r2SCAN predicts that α-SrCN2 [Pnma] has a cell volume V of 266.7 Å³, a number of atoms in the cell of 16 and a volume per atom of 16.67 Å³.
r2SCAN0 predicts that tetragonal LiBeF3 [I4_1/a] has a cell volume V (Z = 32) of 1355 Å³.
SOGGA gives triclinic ordered Al2Se1.5S1.5 [P1] a cell volume V (10 atoms) of 225.6 Å³ and a volume per atom of 22.56 Å³.
r2SCAN predicts that hexagonal Mg2NiZn3 [P6_3/mmc] has a cell volume V (12 atoms) of 180.1 Å³.